Simulation summary

At the r2SCAN meta-GGA level, antiperovskite Yb3SnO (space group Pm-3m) shows a shear modulus of 53 GPa and a Young's modulus of 126 GPa.